DFT results

- monoclinic ZnZr$_2$N (C2/m): hybrid DFT (HSE06) conventional cell volume 129.1 Å³, number of atoms in the cell 8
- tetragonal FeAgBr$_4$ (P$\bar{4}$2c): r2SCAN+U conventional cell volume (12 atoms) 405.1 Å³
- tetragonal In$_3$Ca$_2$As$_3$ (P4mm): PET-OMat-S (machine-learned potential) conventional cell volume 200.0 Å³, number of formula units Z 1
- monoclinic Sn$_3$Si$_4$Ge$_2$C$_3$ (Cm): SG4 conventional cell volume (24 atoms) 436.7 Å³
- tetragonal In$_2$CuMn (P4/mmm): DFT (r2SCAN) conventional cell volume (4 atoms) 70.13 Å³, volume per atom 17.53 Å³
- orthorhombic AlPdZr (Pnma): DFT (r2SCAN) conventional cell volume 211.0 Å³, number of atoms in the cell 12
- rhombohedral Al$_2$Ni$_5$Pt (R$\bar{3}$m): EAM (force field) conventional cell volume (hexagonal axes, 24 atoms) 297.2 Å³, volume per atom 12.38 Å³
- hexagonal Li3P (P63/mmc): DFT (LDA) conventional cell volume (8 atoms) 109.6 Å³
- monoclinic FeRbPBr (Cc): DFT-PBE (remark: doubtful) conventional cell volume 469.0 Å³, number of formula units Z 4
- inyoite (CaB$_3$O$_3$(OH)$_5$·4H$_2$O): r2SCAN+rVV10, at 300 K with vibrations conventional cell volume 961.6 Å³, number of atoms in the cell 116
- monoclinic ZrHf$_3$N (Cm): DFT (r2SCAN) conventional cell volume (10 atoms) 186.3 Å³, volume per atom 18.63 Å³
- tetragonal WNbO$_5$ (P4/n): r2SCAN+U conventional cell volume (Z = 2) 192.6 Å³
- CdHgZnTe3 (Imm2): DFT-PBE conventional cell volume (12 atoms) 409.2 Å³, volume per atom 34.10 Å³
- rhombohedral AlScLa$_2$O$_6$ (R$\bar{3}$): MACE-MPA-0+D3(BJ) (machine-learned potential) conventional cell volume (hexagonal axes, 30 atoms) 359.9 Å³
- tetragonal AgNaSe (P4/nmm): PET-MAD-S 1.6+D3(BJ) (machine-learned potential) conventional cell volume (6 atoms) 136.8 Å³
- NaLiH4N2 (Fdd2): DFT-PBEsol conventional cell volume 578.7 Å³, number of atoms in the cell 64, volume per atom 9.042 Å³
- monoclinic MoW$_3$Te$_7$Se (Pm): PBE+D3(BJ) conventional cell volume 288.3 Å³, number of atoms in the cell 12
- rhombohedral PtMn$_3$Te$_8$ (R$\bar{3}$m): r2SCAN+rVV10 conventional cell volume (hexagonal axes) 972.0 Å³, number of formula units Z 3
- Mg3TcN4 (Pmn21): DFT (r2SCAN) conventional cell volume (Z = 2) 204.2 Å³
- tetragonal AlCs$_2$Cl$_5$ (P4/mmm): PET-MAD-S 1.6 (machine-learned potential) conventional cell volume (8 atoms) 269.6 Å³
- tetragonal MgSnO$_2$ (P4mm): DFT (LDA) conventional cell volume 66.03 Å³, number of atoms in the cell 4, volume per atom 16.51 Å³
- monoclinic Pt$_5$IrMg$_6$ (P2/m): DFT (r2SCAN) conventional cell volume 183.2 Å³, number of formula units Z 1, volume per atom 15.27 Å³
- tetragonal GaZn$_2$PN$_4$ (I$\bar{4}$): DFT (LDA) conventional cell volume (16 atoms) 165.7 Å³
- orthorhombic SnTe (Cmcm): optB86b-vdW conventional cell volume (8 atoms) 252.7 Å³, volume per atom 31.59 Å³
- Sc2RuAl3 (P63/mmc): DFT-PBEsol conventional cell volume 202.8 Å³, number of formula units Z 2, volume per atom 16.90 Å³
- rhombohedral Ga$_5$In$_2$Sb$_7$ (R3m): hybrid DFT (HSE06) conventional cell volume (hexagonal axes, 42 atoms) 1287 Å³, volume per atom 30.64 Å³
- tetragonal SnVRh$_2$ (I4/mmm): PBE+D3 conventional cell volume (8 atoms) 119.0 Å³
- C15 TaV2 (Fd-3m): hybrid DFT (HSE06) conventional cell volume 353.8 Å³, number of formula units Z 8
- rhombohedral Zr$_2$WTaC$_4$ (R$\bar{3}$m): DFT (r2SCAN) conventional cell volume (hexagonal axes) 282.3 Å³, number of atoms in the cell 24
- rhombohedral Ti$_5$La$_5$NaO$_{18}$ (R3): DFT (r2SCAN) conventional cell volume (hexagonal axes) 1050 Å³, number of atoms in the cell 87
- trigonal Ni$_2$CoHf$_3$Si$_3$ (P3m1): DFT (r2SCAN) conventional cell volume (9 atoms) 145.1 Å³
- monoclinic Au$_2$In$_3$Cu$_2$ (C2/m): PET-MAD-S 1.6 (machine-learned potential) conventional cell volume (14 atoms) 257.9 Å³, volume per atom 18.42 Å³